LuOsSi3 (I4mm) | r2SCAN meta-GGA | formation energy from the elements: -0.54 eV/atom
SiAsSe3 (R-3), electrons | r²SCAN+SOC | Seebeck coefficient at 600 K and a carrier concentration of 1e+18 cm⁻³: -669 μV/K | Seebeck coefficient at 600 K and a carrier concentration of 1e+19 cm⁻³: -471 μV/K | Seebeck coefficient at 600 K and a carrier concentration of 1e+20 cm⁻³: -277 μV/K | Seebeck coefficient at 600 K and a carrier concentration of 1e+21 cm⁻³: -109 μV/K
Ti3Ni4Ga2 (P-3m1) | r2SCAN meta-GGA | B0: 169 GPa
Ca3B7C13 (Pmm2), spin-orbit: if heavy | r2SCAN meta-GGA | r2SCAN logarithmically averaged phonon energy ħω_log, with the spin-orbit coupling correction if any: 68.3 meV | r2SCAN London penetration depth λL in the clean limit, including any SOC correction: 116 nm | ξ_clean (r²SCAN, incl. spin-orbit coupling correction, if any): 8 nm | relative spread of the superconducting gap over the Fermi surface (r2SCAN, with any SOC correction): 125 % | λ⟨ω²⟩ (r2SCAN, with any SOC correction): 7616 meV²
HoPtIn (P-62m) | r2SCAN meta-GGA | Drude plasma frequency: 3.90 eV | square root of the mean-square Fermi velocity: 3.85 ×10⁵ m/s | bulk resistivity × electron mean free path: 15.5 ×10⁻¹⁶ Ω m² | lowest plasma frequency ωp: 3.16 eV | maximum Drude plasma frequency: 5.07 eV | ρλ product along the best axis: 9.33 ×10⁻¹⁶ Ω m²
MnSiN2 (I-42d) | r2SCAN meta-GGA | formation energy from the elements: -1.05 eV/atom
LiTlF4 (I41/a) | r²SCAN shifted to the HSE06 gap | static refractive index n(0): 1.62 | high-frequency dielectric constant: 2.63 | index of refraction n for 589 nm light: 1.64 | static electronic birefringence: 0.029 | birefringence at a wavelength of 589 nm: 0.032 | νd: 39
fergusonite LaNbO4 (C2/c), Cr_Nb center | r²SCAN with HSE06 band edges | number of unpaired electrons (q = +1): 0.00 | number of unpaired electrons (q = 0): 1 | number of unpaired electrons (q = -1): 2 | number of unpaired electrons (q = -2): 3
Bi3Ni2TaO9 (P21/c) | r²SCAN+U | calculated energy band gap: 3.11 eV
O (I4/mmm), under 4 GPa pressure | rev-vdW-DF2 | density of states within about 0.2 eV of the Fermi energy: 0.377 states/eV per atom | mean magnitude of the group velocity on the Fermi surface: 5.705 10⁵ m/s
CuMg2GaS4 (I-42m), N_S center | r²SCAN with HSE06 band edges (remark: further charges may be stable) | number of unpaired electrons (q = 0): 1 | number of unpaired electrons (q = -1): 0.00
Ba2Ta15O32 (R-3), at T = 300 K | r2SCAN meta-GGA (remark: metallic, and in good metals electrons carry most of the heat; the lattice part leaves out scattering by electrons, so may be too high) | lattice thermal conductivity along the a axis within a single 100 nm grain: 1.9 W m⁻¹ K⁻¹ | lattice thermal conductivity κL of an individual 100 nm crystallite along the b axis: 1.9 W m⁻¹ K⁻¹ | phonon thermal conductivity in the c direction inside one 100 nm grain: 1.4 W m⁻¹ K⁻¹
trigonal KLiSO4, electrons as charge carriers | HSE06+SOC | Seebeck coefficient at 600 K and a carrier concentration of 1e+18 cm⁻³: -518 μV/K | Seebeck coefficient at 600 K and a carrier concentration of 1e+19 cm⁻³: -321 μV/K | Seebeck coefficient at 600 K and a carrier concentration of 1e+20 cm⁻³: -142 μV/K
KNa2MnS4 (I-42m) | r²SCAN+rVV10 | spacing between the uppermost valence band and the next one of like spin: 0.07 eV
Sc5Cu2Sb (I4/mcm) | r2SCAN meta-GGA | L* (CIELAB colour): 72 | CIELAB a* (+ red, − green): 1 | CIELAB b*: 11 | chroma (C*ab): 11
MoRh (P4/mmm) | r2SCAN meta-GGA | Mo 4d orbital occupancy per atom: 5.1 | centre of gravity of the occupied Mo 4d states with respect to the Fermi energy: -2.84 eV | Rh 4d orbital occupancy per atom: 8.1 | centre of gravity of the occupied Rh 4d states with respect to the Fermi energy: -3.24 eV
GaAl2SnSe6 (C2/c) | r²SCAN+rVV10 | energy above the hull (EAH): 105 meV/atom | atomization energy per atom: 3.70 eV/atom | volumetric mass density: 4.36 g/cm³ | formation energy E_f calculated with spin–orbit coupling (SOC): -0.682 eV/atom
ordered Ga0.75Al0.25N (R3m), +1.6% [11-20] uniaxial strain, lateral dimensions fixed | r²SCAN+rVV10 | elastic strain energy: 3.410 meV/atom | uniaxial normal stress (compression negative): 6.088 GPa
Ni2P (Pnma) | r2SCAN meta-GGA | formation energy from the elements: -0.47 eV/atom; vs experiment: Ni2P (P-62m): formation enthalpy -44.17 kcal/mol (298 K)
A-site-ordered perovskite CaCu3Mn4O12, at T = 600 K | r²SCAN+U | median group velocity of heat-carrying phonons: 4.1 km s⁻¹
LaNiCuGa (R3m), -3% [1-100] uniaxial strain | MACE-MPA-0 (machine-learned potential) | lowest optical-branch frequency at the BZ center (negative for an imaginary mode): 70.16 1/cm
junction between Al0.9375In0.0625As and InP, pseudomorphic on InP(110) | HSE06+SOC | electron barrier from the first layer into the second layer: -0.520 eV | hole barrier from the first layer into the second layer: 0.107 eV | calculated bandgap of the first layer: 1.797 eV | calculated bandgap of the second layer: 1.384 eV
RuPt3 (Pm-3m) | PET-OMat-S (machine-learned potential) | formation energy from the elements: 0.07 eV/atom
YPd2Sn (Fm-3m) | SOGGA | lowest optical-branch frequency at the BZ center (negative for an imaginary mode): 69.90 1/cm